- Ti₂MnFe₃ (space group R3̄m): r2SCAN + SOC Ti orbital moment for magnetization along the c axis -0.012 μB
- Nb₂Mn₅AlB₂ (space group P4/mbm): r2SCAN + SOC Nb orbital moment for magnetization along the c axis -0.018 μB, orbital magnetic moment of niobium with spins along the a axis -0.019 μB
- La₂VAgN (space group P4/mmm): r2SCAN + SOC La orbital moment for magnetization along the c axis 0.000 μB, V orbital moment for magnetization along the c axis -0.048 μB, orbital magnetic moment of vanadium with spins along the a axis -0.032 μB
- La₃Co₂Sn₇ (space group Cmmm): r2SCAN + SOC Co orbital moment for magnetization along the c axis 0.056 μB
- Ti2MnFeIr2Ga2 (space group P-4m2): r2SCAN + SOC Ti orbital moment for magnetization along the c axis -0.006 μB
- ZnGaCr₄Se₈ (space group F4̄3m): r2SCAN + SOC orbital magnetic moment of chromium with spins along the a axis -0.005 μB
- AuCrO₂ (space group R3̄m): r2SCAN + SOC Cr orbital moment for magnetization along the c axis -0.019 μB, orbital magnetic moment of chromium with spins along the a axis -0.024 μB
- CrIrAl₂ (space group Fm3̄m): r2SCAN + SOC orbital magnetic moment of chromium with spins along the a axis 0.027 μB, orbital magnetic moment of aluminum with spins along the a axis 0.004 μB